Calculated properties

Crystal & Symmetry & Method & Remark & Net magnetic moment [μB per formula unit] \\
\hline
BiGaMgS$_{4}$ & P4/nnc, tetragonal & r2SCAN+rVV10 & - & 0.00 \\
Be$_{4}$Fe$_{2}$NiSi$_{2}$ & I4/mmm, tetragonal & r2SCAN & - & 0.00 \\
CoMn$_{7}$ & Im$\bar{3}$m, cubic & r2SCAN & - & 5.70 \\
Fe2PtPd & Pmmm & PBEsol & another spin order may be lower & 6.53 \\
η-carbide-type Fe$_{3}$Mo$_{3}$N & - & r2SCAN & - & 8.4 \\
B$_{6}$FeMn & P$\bar{6}$m2, hexagonal & r2SCAN & the magnetic order is undecided & 1.49 \\
GaInLa$_{6}$ & P$\bar{6}$m2, hexagonal & r2SCAN+rVV10 & - & 0.00 \\
CoMn$_{2}$Si$_{3}$ & Cmmm, orthorhombic & PBEsol & - & 0.00 \\
GaIr$_{2}$Mn & Fm$\bar{3}$m, cubic & PBEsol & other calculations of this phase find no net moment & 4.03 \\
Co2Pd & I4/mmm & PBE & - & 3.88 \\
F$_{4}$NNdO & P2$_{1}$/m, monoclinic & r2SCANh & 4f moments left out & 0.00 \\
Fe$_{2}$O$_{6}$PbZr & R3, rhombohedral & PBE+U & - & 0.00 \\
FeO$_{2}$Sr & Cmcm, orthorhombic & WC & other calculations of this phase find no net moment & 3.29 \\
Rb2KScF6 & I4/m & r2SCAN & - & 0.00 \\
Cu$_{15}$La$_{16}$MnSb$_{32}$ & I$\bar{4}$2m, tetragonal & PBEsol & - & 0.00 \\
Ge$_{3}$Ir$_{2}$Pt$_{2}$S$_{5}$ & P1, triclinic & r2SCAN & - & 0.00 \\
Al$_{3}$O$_{6}$SrTl & P$\bar{4}$3m, cubic & r2SCAN & - & 0.00 \\
FePt3 & P4/mmm & LAK & - & 0.00 \\
CdF2 & R-3m & r2SCAN+rVV10 & - & 0.00 \\
BiKO$_{4}$Pd$_{2}$ & P4/mmm, tetragonal & HSE06 & - & 0.00 \\
MgSc$_{2}$Te$_{6}$W & P$\bar{1}$, triclinic & r2SCAN+rVV10 & - & 0.00 \\
BaGaGe$_{2}$Pd & I4mm, tetragonal & r2SCAN & - & 0.00 \\
Ca$_{2}$O$_{8}$P$_{2}$Zn & C2/m, monoclinic & r2SCAN & - & 0.00 \\
Au$_{5}$Pm$_{3}$ & Cmcm, orthorhombic & r2SCAN & 4f moments left out & 0.00 \\
IrPb$_{3}$Sr & Pm$\bar{3}$m, cubic & r2SCAN & - & 0.00 \\
Ag$_{2}$O$_{4}$Zn$_{3}$ & Cc, monoclinic & r2SCAN & - & 0.00 \\
Sc$_{2}$Si$_{2}$Zr & P4/mbm, tetragonal & r2SCAN & - & 0.00 \\
Co$_{8}$Ta$_{2}$TiW & P$\bar{4}$m2, tetragonal & LDA & doubtful: the result may owe much to the strain of another method's geometry & 0.00 \\
CoNiAgCu & Pmm2 & r2SCAN+rVV10 & another spin order may be lower & 2.42 \\
AgAuCl$_{6}$Rb & P1, triclinic & r2SCAN+rVV10 & - & 0.00 \\
LiBe2F5 & P21 & r2SCAN & - & 0.00 \\
γ-cobalt metavanadate & - & PBE+U & - & 1.00 \\